Calculated properties

We ran a learned potential, harmonic, on a structure that the potential relaxed and DFT didn't on CaF2 (P6/mmm) and found that its upper-to-lower edge frequency ratio of the lowest phonon band gap (machine-learning potential, 1 if no gap) is 1, its ZPE (MLIP) is 46.4 meV atom⁻¹ and its S_vib (298 K, MLIP) is 73.2 J/(mol K). In the lab, CaF2 (Fm-3m) shows a standard entropy of 68.5 J/(mol K) (298 K).
We ran a learned potential, harmonic, on a structure that the potential relaxed and DFT didn't on NY5 (R-3m) and found that its upper-to-lower edge frequency ratio of the lowest phonon band gap (machine-learning potential, 1 if no gap) is 1.034, its ZPE (MLIP) is 31.1 meV atom⁻¹ and its S_vib (298 K, MLIP) is 209.4 J/(mol K).
We ran a learned potential, harmonic, on a structure that the potential relaxed and DFT didn't on BHf2Te (P63/mmc) and found that its upper-to-lower edge frequency ratio of the lowest phonon band gap (machine-learning potential, 1 if no gap) is 2.62, its ZPE (MLIP) is 43.4 meV atom⁻¹ and its S_vib (298 K, MLIP) is 120.0 J/(mol K).
When Al2BiRh2 (P-3m1) is calculated with PET-MAD, harmonic, on a structure that the potential relaxed and DFT didn't, the upper-to-lower edge frequency ratio of the lowest phonon band gap (machine-learning potential, 1 if no gap) is 1, the ZPE (MLIP) is 36.6 meV atom⁻¹ and the S_vib (298 K, MLIP) is 161.0 J/(mol K).
We ran a learned potential, harmonic, on a structure that the potential relaxed and DFT didn't on CdGe2I2Te2 (P-3m1) and found that its upper-to-lower edge frequency ratio of the lowest phonon band gap (machine-learning potential, 1 if no gap) is 1, its ZPE (MLIP) is 18.9 meV atom⁻¹ and its S_vib (298 K, MLIP) is 321.3 J/(mol K).
When Ba2O3Sn (P21/c) is calculated with PET-MAD, harmonic, on a structure that the potential relaxed and DFT didn't, the upper-to-lower edge frequency ratio of the lowest phonon band gap (machine-learning potential, 1 if no gap) is 1.15, the ZPE (MLIP) is 39.7 meV atom⁻¹ and the S_vib (298 K, MLIP) is 194.4 J/(mol K).
We ran PET-MAD, harmonic, on a structure that the potential relaxed and DFT didn't on MgSi2Se5 (C2/m) and found that its upper-to-lower edge frequency ratio of the lowest phonon band gap (machine-learning potential, 1 if no gap) is 1.15, its ZPE (MLIP) is 38.0 meV atom⁻¹ and its S_vib (298 K, MLIP) is 265.6 J/(mol K).
We ran PET-MAD, harmonic, on a structure that the potential relaxed and DFT didn't on YBiIrSe5 (P21/m) and found that its upper-to-lower edge frequency ratio of the lowest phonon band gap (machine-learning potential, 1 if no gap) is 1, its ZPE (MLIP) is 25.1 meV atom⁻¹ and its S_vib (298 K, MLIP) is 315.2 J/(mol K).
We ran a learned potential, harmonic, on a structure that the potential relaxed and DFT didn't on GeMg3Se16Zn12 (I-43m) (element: Ge) and found that its upper-to-lower edge frequency ratio of the lowest phonon band gap (machine-learning potential, 1 if no gap) is 1.24, its ZPE (MLIP) is 29.9 meV atom⁻¹, its S_vib (298 K, MLIP) is 1155 J/(mol K), its average vibrational frequency of Ge from a machine-learning potential is 140 cm^-1 and its one-dimensional root-mean-square displacement of germanium at 298 K (MLIP) is 0.155 Å.
We ran a learned potential, harmonic, on a structure that the potential relaxed and DFT didn't on Na2Lu4Si8PN17 (Cm) and found that its upper-to-lower edge frequency ratio of the lowest phonon band gap (machine-learning potential, 1 if no gap) is 1.01, its ZPE (MLIP) is 95.2 meV atom⁻¹ and its S_vib (298 K, MLIP) is 464 J/(mol K).
When RbKPdP2 (Cmcm) is calculated with a learned potential, harmonic, on a structure that the potential relaxed and DFT didn't, the upper-to-lower edge frequency ratio of the lowest phonon band gap (machine-learning potential, 1 if no gap) is 1.31, the ZPE (MLIP) is 30.1 meV atom⁻¹ and the S_vib (298 K, MLIP) is 190.0 J/(mol K).
When CoAgAs (P21/c) is calculated with a learned potential, harmonic, on a structure that the potential relaxed and DFT didn't, the upper-to-lower edge frequency ratio of the lowest phonon band gap (machine-learning potential, 1 if no gap) is 1, the ZPE (MLIP) is 31.8 meV atom⁻¹ and the S_vib (298 K, MLIP) is 99.9 J/(mol K).
When Gd2O5Ru (Pnma) is calculated with PET-OMat, harmonic, on a structure that the potential relaxed and DFT didn't, the upper-to-lower edge frequency ratio of the lowest phonon band gap (machine-learning potential, 1 if no gap) is 1.07, the ZPE (MLIP) is 54.0 meV atom⁻¹ and the S_vib (298 K, MLIP) is 192.8 J/(mol K).
We ran a learned potential, harmonic, on a structure that the potential relaxed and DFT didn't on Ge3O8Zn2 (P4332) and found that its upper-to-lower edge frequency ratio of the lowest phonon band gap (machine-learning potential, 1 if no gap) is 1.03, its ZPE (MLIP) is 78.8 meV atom⁻¹ and its S_vib (298 K, MLIP) is 205 J/(mol K).
We ran a learned potential, harmonic, on a structure that the potential relaxed and DFT didn't on GeRu4Sc2Ta (P4/mmm) (element: Ge) and found that its upper-to-lower edge frequency ratio of the lowest phonon band gap (machine-learning potential, 1 if no gap) is 1.17, its ZPE (MLIP) is 35.8 meV atom⁻¹, its S_vib (298 K, MLIP) is 234.4 J/(mol K), its average vibrational frequency of Ge from a machine-learning potential is 160 cm^-1 and its one-dimensional root-mean-square displacement of germanium at 298 K (MLIP) is 0.070 Å.
We ran PET-MAD, harmonic, on a structure that the potential relaxed and DFT didn't on MoO5Sb (Pc) and found that its upper-to-lower edge frequency ratio of the lowest phonon band gap (machine-learning potential, 1 if no gap) is 1, its ZPE (MLIP) is 70.1 meV atom⁻¹ and its S_vib (298 K, MLIP) is 135.1 J/(mol K).
We ran PET-MAD, harmonic, on a structure that the potential relaxed and DFT didn't on Ba2HfReN5 (Pnma) and found that its upper-to-lower edge frequency ratio of the lowest phonon band gap (machine-learning potential, 1 if no gap) is 1.22, its ZPE (MLIP) is 62.4 meV atom⁻¹ and its S_vib (298 K, MLIP) is 225.9 J/(mol K).
We ran PET-OMat, harmonic, on a structure that the potential relaxed and DFT didn't on AlGeZr6 (Cm) and found that its upper-to-lower edge frequency ratio of the lowest phonon band gap (machine-learning potential, 1 if no gap) is 1, its ZPE (MLIP) is 28.6 meV atom⁻¹ and its S_vib (298 K, MLIP) is 279.2 J/(mol K).
We ran a learned potential, harmonic, on a structure that the potential relaxed and DFT didn't on CdO3Pb (R-3) and found that its upper-to-lower edge frequency ratio of the lowest phonon band gap (machine-learning potential, 1 if no gap) is 1.16, its ZPE (MLIP) is 55.1 meV atom⁻¹ and its S_vib (298 K, MLIP) is 121.0 J/(mol K).
We ran a learned potential, harmonic, on a structure that the potential relaxed and DFT didn't on LaAg8Al4 (I4/mcm) (element: La) and found that its upper-to-lower edge frequency ratio of the lowest phonon band gap (machine-learning potential, 1 if no gap) is 1.05, its ZPE (MLIP) is 27.3 meV atom⁻¹, its S_vib (298 K, MLIP) is 494 J/(mol K), its average vibrational frequency of La from a machine-learning potential is 76 cm^-1 and its one-dimensional root-mean-square displacement of lanthanum at 298 K (MLIP) is 0.109 Å.
When CuGeNi5Si (P4/mmm) (element: Ge) is calculated with a learned potential, harmonic, on a structure that the potential relaxed and DFT didn't, the upper-to-lower edge frequency ratio of the lowest phonon band gap (machine-learning potential, 1 if no gap) is 1, the ZPE (MLIP) is 38.1 meV atom⁻¹, the S_vib (298 K, MLIP) is 223.2 J/(mol K), the average vibrational frequency of Ge from a machine-learning potential is 169 cm^-1 and the one-dimensional root-mean-square displacement of germanium at 298 K (MLIP) is 0.069 Å.
We ran a learned potential, harmonic, on a structure that the potential relaxed and DFT didn't on Co15Ni2Sn (Cmcm) and found that its upper-to-lower edge frequency ratio of the lowest phonon band gap (machine-learning potential, 1 if no gap) is 1, its ZPE (MLIP) is 34.9 meV atom⁻¹ and its S_vib (298 K, MLIP) is 533 J/(mol K).
When K4Ag4BrF15 (Cm) is calculated with a learned potential, harmonic, on a structure that the potential relaxed and DFT didn't, the upper-to-lower edge frequency ratio of the lowest phonon band gap (machine-learning potential, 1 if no gap) is 1.09, the ZPE (MLIP) is 44.7 meV atom⁻¹ and the S_vib (298 K, MLIP) is 744 J/(mol K).
We ran a learned potential, harmonic, on a structure that the potential relaxed and DFT didn't on CaCu3O12Sn4 (Im-3) and found that its upper-to-lower edge frequency ratio of the lowest phonon band gap (machine-learning potential, 1 if no gap) is 1.13, its ZPE (MLIP) is 67.4 meV atom⁻¹ and its S_vib (298 K, MLIP) is 380 J/(mol K).